{"compound": "YMg5Si", "space_group": "P4/nmm", "method": "r²SCAN", "M_tot [μB per formula unit]": 0.00}
{"compound": "Co6Ga5Ge", "space_group": "Cmmm", "method": "r²SCAN", "magnetic moment per formula unit [μB]": 0.00}
{"compound": "Rb2CoF4", "space_group": "I4/mmm", "method": "GGA-PBEsol", "remark": "other calculations of this phase find no net moment", "total magnetic moment [μB/formula unit]": 3.00}
{"compound": "antiperovskite tetramanganese nitride", "space_group": "Pm-3m", "method": "r²SCAN", "magnetic moment per formula unit [μB]": 5.8}
{"compound": "HfOs3B", "space_group": "Pm-3m", "method": "GGA-PBEsol", "net magnetic moment [μB per formula unit]": 0.00}
{"compound": "Li17Sr6Si6", "space_group": "Fm-3m", "method": "r²SCAN", "remark": "the magnetic order is undecided", "net magnetic moment [μB per formula unit]": 0.71}
{"compound": "Pt2SbTe3", "space_group": "P-3m1", "method": "DFT-LDA", "total spin moment [μB per formula unit]": 0.00}
{"compound": "FePd6Cu", "space_group": "Fm-3m", "method": "r²SCAN", "net magnetic moment [μB per formula unit]": 5.25}
{"compound": "ZrNbGe2", "space_group": "Cmcm", "method": "r²SCAN", "net moment per formula unit [μB]": 0.00}
{"compound": "Ta4O5", "space_group": "Cmmm", "method": "r²SCAN", "total spin moment [μB/formula unit]": 0.00}
{"compound": "Li2Zr6Ta3C6O6", "space_group": "C2/m", "method": "r²SCAN", "net magnetic moment [μB per formula unit]": 0.00}
{"compound": "CuPtF6", "space_group": "P-31c", "method": "HSE", "remark": "another spin order may be lower", "total spin moment [μB/formula unit]": 1.00}
{"compound": "Co2InSb", "space_group": "P2_1", "method": "GGA-PBEsol", "remark": "another spin order may be lower", "total magnetic moment [μB/formula unit]": 1.50}
{"compound": "Ti7ReCo16Ge8", "space_group": "Fm-3m", "method": "r²SCAN", "net moment [μB/formula unit]": 19.00}
{"compound": "BaFe2ZrO6", "space_group": "R3", "method": "GGA-PBE", "total magnetic moment [μB/formula unit]": 0.00}
{"compound": "indium monoselenide", "space_group": "Pnnm", "method": "r²SCAN+rVV10", "net magnetic moment [μB/formula unit]": 0.00}
{"compound": "Cs2Cu2ZrTe4", "space_group": "C222", "method": "r²SCAN", "magnetic moment [μB per formula unit]": 0.00}
{"compound": "Lu2MgNiCd", "space_group": "Cmcm", "method": "r²SCAN", "remark": "the magnetic order is undecided", "magnetic moment [μB/formula unit]": 0.00}
{"compound": "PdPtNi6", "space_group": "Pmm2", "method": "r²SCAN", "remark": "another spin order may be lower", "magnetic moment [μB per formula unit]": 5.41}
{"compound": "ZrNiGe", "space_group": "Pnma", "method": "GGA-PBE", "total spin moment [μB per formula unit]": 0.00}
{"compound": "Ti12CoAl3", "space_group": "P4/mmm", "method": "r²SCAN", "net magnetic moment [μB/formula unit]": 0.00}
{"compound": "cubic potassium hexafluoroaluminate", "method": "r²SCAN", "total magnetic moment [μB per formula unit]": 0.00}
{"compound": "TiNbC2", "space_group": "P6_3/mmc", "method": "r²SCAN", "magnetic moment per formula unit [μB]": 0.00}
{"compound": "BaCa3Sr2Fe2O12", "space_group": "P-4", "method": "MS-PBEl", "remark": "doubtful; another spin order may be lower", "magnetic moment [μB per formula unit]": 8.0}
{"compound": "Fe2Cu4Al5In3", "space_group": "C2", "method": "r²SCAN", "remark": "another spin order may be lower", "total magnetic moment [μB/formula unit]": 3.57}
{"compound": "MgPtCd", "space_group": "P6_3/mmc", "method": "r²SCAN", "total magnetic moment [μB/formula unit]": 0.00}
{"compound": "MnSnGeO5", "space_group": "Pnma", "method": "r²SCAN+U", "magnetic moment [μB per formula unit]": 0.00}
{"compound": "LiNiVF6", "space_group": "P4_2nm", "method": "r²SCAN", "net magnetic moment per f.u. [μB]": 0.00}
{"compound": "B-Nb2O5", "space_group": "C2/c", "method": "r²SCAN", "magnetic moment [μB per formula unit]": 0.00}
{"compound": "Na4NbO4Cl", "space_group": "P-1", "method": "GGA-PBE", "magnetic moment [μB per formula unit]": 0.00}
{"compound": "CaLu2O4", "space_group": "Pnma", "method": "GGA-PBEsol", "net magnetic moment [μB per formula unit]": 0.00}
{"compound": "barium cyanamide", "space_group": "Pnnm", "method": "r²SCAN+rVV10", "magnetic moment [μB/formula unit]": 0.00}